CdGa2Cl8 (space group #12)
functional: r2SCAN+rVV10
rms displacement at 298 K (Cl, a): 0.177 Å
rms displacement at 298 K (Cl, b): 0.200 Å
rms displacement at 298 K (Cl, c): 0.175 Å

LiGa(SeO3)2 (space group I-42d), at 300 K
functional: r2SCAN
lattice thermal conductivity (a): 2.9 W/(m K)
lattice thermal conductivity (b): 2.9 W/(m K)
lattice thermal conductivity (c): 4.0 W/(m K)